Calculated properties

At the DFT-r2SCAN level, AlMn₂Zr₃ in P4/mmm shows a Zr-4d N(EF) per eV per Zr atom of 0.87, a Mn-3d N(EF) per eV per Mn atom of 0.31 and an Al-3p N(EF) per eV per Al atom of 0.14.
At the DFT-r2SCAN level, Co₂Fe₂GaInTi₂ in P4̄m2 shows a Ga-4p N(EF) per eV per Ga atom of 0.13.
At the DFT-r2SCAN level, Cu₅GePt₆ in Cmmm shows a Pt-5d N(EF) per eV per Pt atom of 0.35, a Cu-3d N(EF) per eV per Cu atom of 0.20, a Ge-4s N(EF) per eV per Ge atom of 0.073 and a Ge-4p N(EF) per eV per Ge atom of 0.22.
At the DFT-r2SCAN level, IrLa₂Rh₃Si₄ in P4̄m2 shows a La-5d N(EF) per eV per La atom of 0.86, a La-4f N(EF) per eV per La atom of 0.10, a Rh-4d N(EF) per eV per Rh atom of 0.51, an Ir-5d N(EF) per eV per Ir atom of 0.33 and a Si-3p N(EF) per eV per Si atom of 0.46.
At the DFT-r2SCAN level, Ag₃AlSr₃ in C2/m shows a Sr-4d N(EF) per eV per Sr atom of 0.68, an Ag-4d N(EF) per eV per Ag atom of 0.040 and an Al-3p N(EF) per eV per Al atom of 0.97.
According to DFT-r2SCAN, GaSrY in Cmcm has a Sr-4d N(EF) per eV per Sr atom of 0.61, an Y-4d N(EF) per eV per Y atom of 0.81, a Ga-4s N(EF) per eV per Ga atom of 0.008 and a Ga-4p N(EF) per eV per Ga atom of 0.24.
At the DFT-r2SCAN level, Cu₆Si in R3̄m shows a Cu-3d N(EF) per eV per Cu atom of 0.10 and a Si-3p N(EF) per eV per Si atom of 0.45.
At the DFT-r2SCAN level, Cu₃GaY₃ in C2/m shows an Y-4d N(EF) per eV per Y atom of 1.05, a Cu-3d N(EF) per eV per Cu atom of 0.11, a Ga-4s N(EF) per eV per Ga atom of 0.031 and a Ga-4p N(EF) per eV per Ga atom of 0.71.
At the DFT-r2SCAN level, Al₈Pd₃Y₃ in Immm shows an Y-4d N(EF) per eV per Y atom of 0.68, a Pd-4d N(EF) per eV per Pd atom of 0.15 and an Al-3p N(EF) per eV per Al atom of 0.22.
According to DFT-r2SCAN, IrLa₂Ni₄Sb₃ in P4̄m2 has a La-5d N(EF) per eV per La atom of 0.59, a La-4f N(EF) per eV per La atom of 0.084, a Ni-3d N(EF) per eV per Ni atom of 0.81, an Ir-5d N(EF) per eV per Ir atom of 1.50, a Sb-5s N(EF) per eV per Sb atom of 0.025 and a Sb-5p N(EF) per eV per Sb atom of 0.35.
According to DFT-r2SCAN, CaPdZn₂ in Pnma has a Ca-3d N(EF) per eV per Ca atom of 0.50, a Pd-4d N(EF) per eV per Pd atom of 0.15 and a Zn-3d N(EF) per eV per Zn atom of 0.007.
According to DFT-r2SCAN, TiMn2Rh3 in P4/mmm has a Ti-3d N(EF) per eV per Ti atom of 0.36, a Mn-3d N(EF) per eV per Mn atom of 0.21 and a Rh-4d N(EF) per eV per Rh atom of 0.31.
According to DFT-r2SCAN, Ga₂ScTi in P4/mmm has a Sc-3d N(EF) per eV per Sc atom of 0.45, a Ti-3d N(EF) per eV per Ti atom of 0.55, a Ga-4s N(EF) per eV per Ga atom of 0.025 and a Ga-4p N(EF) per eV per Ga atom of 0.16.
At the DFT-r2SCAN level, Rh₄YZn₈ in I4/mmm shows an Y-4d N(EF) per eV per Y atom of 0.73, a Rh-4d N(EF) per eV per Rh atom of 0.37 and a Zn-3d N(EF) per eV per Zn atom of 0.010.
At the DFT-r2SCAN level, Au₂Fr₂Tl in C2/c shows an Au-5d N(EF) per eV per Au atom of 0.032, a Tl-6s N(EF) per eV per Tl atom of 0.026 and a Tl-6p N(EF) per eV per Tl atom of 0.89.
According to DFT-r2SCAN, InSc₂Y in Immm has an Y-4d N(EF) per eV per Y atom of 1.05, a Sc-3d N(EF) per eV per Sc atom of 0.96, an In-5s N(EF) per eV per In atom of 0.006 and an In-5p N(EF) per eV per In atom of 0.30.